Simulation summary

PBEsol predicts that orthorhombic Ta6VCr2Co3 (Immm, orthorhombic) has an energy of mixing from Ta2CrCo and Ta2VCo in the Fm-3m structure of -0.238 meV/atom, a Poisson's ratio (Hill average) of 0.328, a longitudinal speed of sound in a polycrystal of 5.060 km/s, a transverse speed of sound in a polycrystal of 2.561 km/s and an elastic Debye temperature of 352.9 K.